DFT results

crystal  space group  method  unit-cell volume [Å³]  number of formula units Z
Ag5 Cu1  P4/mmm, No. 123  MS-PBEl  97.18  1